Simulation summary

formula & symmetry & functional & result \\
\hline
Th$_3$Zr$_2$BBi$_3$ & P6$_3$/mcm, #193 & r2SCAN+rVV10 & conventional cell volume (18 atoms) 458.8 Å³ \\
TiCl$_3$ & Pnma, #62 & GGA-PBE & conventional cell volume 442.7 Å³; number of atoms in the cell 16 \\
Cu$_2$Ge$_3$Se$_5$ & R-3m, #166 & r²SCAN & conventional cell volume (hexagonal axes, Z = 3) 580.6 Å³; volume per atom 19.35 Å³ \\
TiO$_2$ & P3$_1$21, #152 & PET-OMAD-S (machine-learned potential) & conventional cell volume (9 atoms) 176.3 Å³ \\
Ho$_2$CoC & Immm, #71 & r²SCAN & conventional cell volume (Z = 2) 159.5 Å³ \\
Ta$_2$Ru$_2$NiCo$_3$ & C2/m, #12 & GGA-PBEsol & conventional cell volume (Z = 2) 202.3 Å³ \\
L12 AlCu$_3$ & - & LDA & conventional cell volume 46.21 Å³; number of atoms in the cell 4 \\
TaN & P-62m & AM05 & conventional cell volume 67.10 Å³; number of formula units Z 3; volume per atom 11.18 Å³ \\
Zr$_3$IrRh$_2$Zn$_3$ & P-62m, #189 & GGA-PBEsol & conventional cell volume (9 atoms) 146.9 Å³; volume per atom 16.32 Å³ \\
AgGaSTe & I2$_1$2$_1$2$_1$, #24 & LDA & conventional cell volume 387.9 Å³; number of formula units Z 4 \\
Ag$_3$HfRh$_8$ & P3m1, #156 & HSE & conventional cell volume (12 atoms) 186.6 Å³ \\
ScAlN2 & Fd-3m & LDA & conventional cell volume 610.7 Å³; number of formula units Z 16 \\
Cr$_3$Si & Fm-3m, #225 & GGA-PBEsol & conventional cell volume (16 atoms) 179.7 Å³ \\
PbGeAs2 & I-42d & LDA & conventional cell volume (Z = 4) 392.6 Å³ \\
Ba$_4$Cu$_2$Sc$_2$O$_9$ & Fmmm, #69 & r2SCAN+U & conventional cell volume 1092 Å³; number of formula units Z 4 \\
Sc$_5$IrIn$_4$ & P4/mmm, #123 & r²SCAN & conventional cell volume 212.5 Å³; number of atoms in the cell 10; volume per atom 21.25 Å³ \\
KInS2 & C2/c & r2SCANh & conventional cell volume (64 atoms) 1810 Å³ \\
Ag2HgGeSSe3 & Cm & GGA-PBEsol & conventional cell volume 398.1 Å³; number of atoms in the cell 16; volume per atom 24.88 Å³ \\
Au3Cu5 & Cmmm & HISS+SOC & conventional cell volume 224.4 Å³; number of formula units Z 2 \\
CuAgCl2 & P4/mmm & MACE-MPA-0+D3(BJ) (machine-learned potential) & conventional cell volume 75.55 Å³; number of formula units Z 1; volume per atom 18.89 Å³ \\
Na2OsCdH6 & P-3m1 & r²SCAN & conventional cell volume 130.6 Å³; number of atoms in the cell 10; volume per atom 13.06 Å³ \\
Ba7Rh2Ag2 & P-1 & r²SCAN & conventional cell volume 425.1 Å³; number of formula units Z 1 \\
InS & C2/m, #12 & PBE+D3(BJ) & conventional cell volume 182.9 Å³; number of atoms in the cell 8 \\
Ga3AlN4 & R3m & r2SCAN+D4 & conventional cell volume (hexagonal axes) 264.7 Å³; number of formula units Z 3; volume per atom 11.03 Å³ \\
Sc$_2$Al & P6$_3$/mmc, #194 & r²SCAN & conventional cell volume 127.8 Å³; number of atoms in the cell 6; volume per atom 21.30 Å³ \\
Tb$_2$MgPd$_2$ & P4/mbm, #127 & BEEF-vdW & conventional cell volume 229.8 Å³; number of atoms in the cell 10; volume per atom 22.98 Å³ \\
VMoGe4 & C2/m & r2SCAN+SOC & conventional cell volume (12 atoms) 177.2 Å³ \\
SnSi2Ge3 & Imm2 & HSE & conventional cell volume (Z = 2) 282.5 Å³ \\
Sr$_4$Bi$_2$S & I4/mmm, #139 & GGA-PBEsol & conventional cell volume 513.7 Å³; number of formula units Z 2; volume per atom 36.69 Å³ \\
KInO$_2$ & R-3m, #166 & r2SCAN+rVV10 & conventional cell volume (hexagonal axes) 171.5 Å³; number of formula units Z 3 \\
TaRhPt & P6$_3$/mmc, #194 & r²SCAN & conventional cell volume (Z = 2) 93.19 Å³ \\
Sc$_6$Ag$_2$Ga$_3$Sn & I4mm, #107 & GGA-PBEsol & conventional cell volume 460.5 Å³; number of formula units Z 2 \\